First-principles data

At the DFT (r2SCAN) level, LiLa2FeO6 [R-3] (-1% (11-20) biaxial strain) (remark: not the ground state) shows a total magnetic moment per atom of 0.3 μB/atom.